Hf4IrAu in P4/mmm by r2SCAN => lowest optical-branch frequency at the BZ center (negative for an imaginary mode) 63.55 cm-1
Ga4P3Sb in Amm2 by PBEsol => lowest optical-branch frequency at the BZ center (negative for an imaginary mode) 44.28 cm-1, direction-averaged lattice contribution to the thermal conductivity at 300 K 23.28 W/m·K, κl,avg (300 K, no isotope scattering) 24.06 W/m·K
AgCu2SbTe4 in I-42m, at 6 GPa by r2SCAN => lowest optical-branch frequency at the BZ center (negative for an imaginary mode) 20.67 cm-1
Mg2HgZn3Se6 in P3m1 by r2SCAN => lowest optical-branch frequency at the BZ center (negative for an imaginary mode) 20.49 cm-1
Ti2YS in R3m by SevenNet-l3i5 (machine-learned potential) => lowest optical-branch frequency at the BZ center (negative for an imaginary mode) 62.01 cm-1
LiCdBiF₆ in #143 by SevenNet-0 (machine-learned potential) => lowest optical-branch frequency at the BZ center (negative for an imaginary mode) 56.27 cm-1
La2PtAu in R3m by PET-MAD-S 1.6 (machine-learned potential) => lowest optical-branch frequency at the BZ center (negative for an imaginary mode) 60.12 cm-1
Ca₂Pb₃O₈ in #12, at 15 GPa by PBEsol => lowest optical-branch frequency at the BZ center (negative for an imaginary mode) 62.85 cm-1, ⟨ε∞⟩ 4.561, long-wavelength refractive index n∞ averaged over polarisation directions 2.136